Simulation summary

BeSiB (F-43m) | HISS | unit-cell volume: 115.4 Å³ | number of atoms in the cell: 12